Task: estimate the r2SCAN meta-GGA result for Li2CdSn [Fm-3m].
Answer: cadmium 4d density of states at the Fermi energy per eV per cadmium atom 0.012, tin 5s density of states at the Fermi energy per eV per tin atom 0.034 and tin 5p density of states at the Fermi energy per eV per tin atom 0.82

Task: estimate the r²SCAN+D3(BJ) result for trigonal HfP₂O₆F₂ [P3̄m1, no. 164].
Answer: lowest optical-branch frequency at the BZ center (negative for an imaginary mode) 24.60 cm^-1